First-principles data

- C12H15ClN2O5 [No. 2]: r²SCAN+rVV10 energy above the convex hull 182 meV per atom, E_coh 4.78 eV/atom, density ρ 1.55 g/cm3
- hexagonal Dy(OH)3: r2SCAN average Bader charge of Dy 2.27 e, average Bader charge of O -1.30 e, average Bader charge of H 0.55 e
- intermetallic ZnInGa2 [No. 11]: r2SCAN optical absorption per unit volume of a small spherical particle in water between 400 and 700 nm 4.0 μm²/μm³, optical absorption per unit volume of a small spherical particle in water between 700 and 1350 nm 1.3 μm²/μm³
- lanthanum yttrium oxide (LaY3O6) [No. 5], conduction electrons: HSE06 with spin–orbit coupling peak thermoelectric power factor per relaxation time at 300 K 3.0 ×10¹⁰ W/(m K² s), peak thermoelectric power factor per relaxation time at 600 K 8.0 ×10¹⁰ W/(m K² s), peak thermoelectric power factor per relaxation time at 900 K 13 ×10¹⁰ W/(m K² s)
- magnesium zinc oxide (MgZn3O4) [No. 31], aluminum dopant on a magnesium site, optimal growth conditions for forming the defect: r²SCAN with HSE06 band edges E_f(q = +1, E_F = E_VBM) -2.71 eV, E_f(q = 0, E_F = E_VBM) 0.44 eV
- Y14ScIn [P4/mmm], (101) surface, ending in Y7Sc over Y7In: r2SCAN electron work function 3.52 eV
- Sr2ZnSbS5 [No. 36]: r2SCAN DOS at E_F with SOC 0.36 per eV per atom
- film of Pd20Te7(11-20) on tantalum pentoxide (110): r²SCAN+rVV10 shortest interatomic distance across the interface 2.18 angstrom, interface dipole (ID) 0.13 eV
- SnSi2Ge3 [P3m1]: LAK cell volume per atom 24.8 Å^3/atom
- intermetallic TaW3 [No. 10]: r2SCAN resistivity ρ at 300 K 4.5 uOhm cm
- intermetallic NiIrPt [No. 99]: r2SCAN elastic shear modulus 133 GPa, E 342 GPa, Poisson's ratio 0.29, density ρ 18.3 g/cm3, bulk modulus under hydrostatic loading 265 GPa, universal anisotropic index 0.29
- C10H8Cl4O6Pb [No. 15]: r²SCAN+rVV10 computed direct band gap with SOC 3.70 eV